Computed values

Calculations on monoclinic Y2TbSmN4 (P2/m) with r²SCAN yield a mh* along b of 0.48 m_e, a hole effective mass along a direction 7° from [101] of 0.51 m_e and a hole effective mass along a direction 7° from [10−1] of 0.52 m_e. With r²SCAN+rVV10, we obtain for monoclinic NaSH·H2O (C2/m) a hole effective mass at 25° from the normal to the ab plane of 3.0 m_e, a hole effective mass along a direction 4° from [10−1] of 7.2 m_e and a mh* along b of 9.7 m_e. With r²SCAN, we obtain for rhombohedral Ta3LaBa3O12 (R3m) a hole effective mass mh* in the (001) plane of 4.2 m_e and a mh* (∥ c) of 5.0 m_e. Calculations on rhombohedral K3RbCs4Br8 (R-3m) with r²SCAN+rVV10 yield a hole effective mass mh* in the (001) plane of 3.6 m_e and a mh* (∥ c) of 3.8 m_e.